## RuNi8S8 (Fm-3m, cubic)
DFT-r2SCAN results
magnetization M: 0.13 μB per atom

## Mn2GeSe4 (Cmmm, orthorhombic)
HISS results
remark: not the ground state
magnetization M: 0.00 μB per atom

## NbAg3Se4 (P-43m, cubic)
r2SCAN+rVV10 results
magnetization M: 0.00 μB per atom

## BaNO3Cl (Pnma, orthorhombic)
r2SCAN+rVV10 results
magnetization M: 0.00 μB per atom

## ScYLi2C2 (R3m, rhombohedral)
DFT-r2SCAN results
magnetization M: 0.00 μB per atom

## SnNpLiCl6 (P-31c, trigonal)
r2SCAN+rVV10 results
magnetization M: 0.44 μB per atom

## VLi2I3F (Immm, orthorhombic)
HSEsol results
magnetization M: 0.43 μB per atom

## LaCaSi (Pnma, orthorhombic)
DFT-r2SCAN results
magnetization M: 0.33 μB per atom